* siderite (FeCO3): HSE06 μ_spin(Fe) 3.50 μ_B; vs measured: ordered moment = 5 μB (calcite type, for Fe, neutron diffraction)